CaF2 (space group Fm-3m), O–Y complex (O_F–Y_Ca); DFT (r2SCAN); lowest energy found at a separation of 4.51 Å relative to the nearest-neighbor pair (charge state 0) 0.64 eV
molybdenite (MoS2) (space group P6_3/mmc), Cl–vacancy complex (Cl_S–V_S); DFT (r2SCAN) (remark: Cl_S–v_S(+1) has its parts in two layers); lowest energy found at a separation of 4.44 Å relative to the nearest-neighbor pair (charge state +1) 0.05 eV; lowest energy found at a separation of 4.77 Å relative to the nearest-neighbor pair (charge state +1) 0.02 eV
zinc-blende Si0.5Ge0.5, As–B complex (As_Si–B_Si), atomically ordered alloy; DFT (r2SCAN) (remark: As_Si–B_Si(0) can rearrange into a lower defect); lowest energy found at a separation of 5.55 Å relative to the nearest-neighbor pair (charge state 0) 0.10 eV
alpha-Al2O3 (space group R-3c), Cl–F complex (Cl_O–F_O); DFT (r2SCAN); lowest energy found at a separation of 3.79 Å relative to the nearest-neighbor pair (charge state +2) 0.41 eV; lowest energy found at a separation of 3.96 Å relative to the nearest-neighbor pair (charge state +2) 0.08 eV; lowest energy found at a separation of 4.34 Å relative to the nearest-neighbor pair (charge state +2) 0.16 eV